Formula & Space group & Functional & Cell volume (4 atoms) [Å³] & Volume per atom [Å³] \\
\hline
CuS & P42/mmc & PET-OMat-S (machine-learned potential) & 72.43 & 18.11 \\